First-principles data

- B6N5P in Cm, monoclinic: PBE+D3 cell volume 269.1 Å³, number of formula units Z 2, volume per atom 11.21 Å³
- K2Ru4As3P in Amm2, orthorhombic: DFT (PBEsol) unit cell volume (20 atoms) 408.9 Å³, volume per atom 20.45 Å³